MnVNP (Cc); MACE-MPA-0 (machine-learned potential); unit-cell volume 363.4 Å³; number of formula units Z 8
MgS2SeZn2 (No. 119); DFT (PBEsol); cell volume V 256.3 Å³; number of formula units Z 2
InYZn (No. 12); DFT (PBEsol); unit-cell volume (Z = 4) 261.7 Å³
CsAuO2 (C2/m); DFT (PBEsol); conventional cell volume 162.4 Å³; number of formula units Z 2; volume per atom 20.30 Å³
GaGeI (No. 63); r2SCAN+rVV10; conventional cell volume (Z = 4) 358.9 Å³
Zr2TiSnO8 (P2); r2SCAN meta-GGA; unit cell volume (Z = 1) 141.5 Å³
Co3GaZr8 (No. 89); MACE-MPA-0 (machine-learned potential); conventional cell volume 227.9 Å³; number of formula units Z 1
SbGaSe2Te (R3m); PBE+D3(BJ); volume of the conventional unit cell (hexagonal axes) 377.1 Å³; number of formula units Z 3
perovskite CrO3Sr; r2SCAN meta-GGA; volume of the unit cell (5 atoms) 55.35 Å³; volume per atom 11.07 Å³
BaPt (No. 194); HSE03; unit cell volume (Z = 2) 122.4 Å³
La4O36Ta11V (No. 1); r2SCAN meta-GGA; unit cell volume (Z = 1) 627.1 Å³
PbBiO2Br (I4mm); r2SCAN meta-GGA; unit cell volume 207.3 Å³; number of formula units Z 2; volume per atom 20.73 Å³
MoSnW6 (No. 200); HSE06 hybrid DFT; cell volume 130.6 Å³; number of formula units Z 1
Co4Ge3Si (No. 146); r2SCAN meta-GGA; volume of the conventional unit cell (hexagonal axes) 279.1 Å³; number of formula units Z 3
Cs2NbOBr5 (Cmcm); r2SCAN meta-GGA; unit cell volume 1235 Å³; number of formula units Z 4
In5Ni4Sn3 (No. 215); OFR2; unit-cell volume (Z = 1) 230.9 Å³; volume per atom 19.24 Å³
AsS3Sc4 (No. 139); r2SCAN meta-GGA; conventional cell volume (16 atoms) 294.7 Å³; volume per atom 18.42 Å³
K3AlF6 (I4/m); PET-MAD-S 1.6+D3(BJ) (machine-learned potential); cell volume V (Z = 2) 302.6 Å³
39R-CSi; PET-MAD-S 1.6 (machine-learned potential); volume of the conventional unit cell (hexagonal axes, Z = 39) 807.4 Å³; volume per atom 10.35 Å³
HgLiNaSe4Si (No. 82); DFT (PBEsol); cell volume (16 atoms) 411.2 Å³
ScZnAl (P4122); r2SCAN meta-GGA; unit-cell volume (12 atoms) 206.4 Å³; volume per atom 17.20 Å³
LaReSi2 (Cmcm); SevenNet-0 (machine-learned potential); cell volume 314.8 Å³; number of atoms in the cell 16
Ni9O12V2 (No. 12); r2SCAN+U; unit-cell volume (Z = 2) 438.4 Å³
LaLi5 (No. 216); DFT (PBEsol); unit cell volume (Z = 4) 540.6 Å³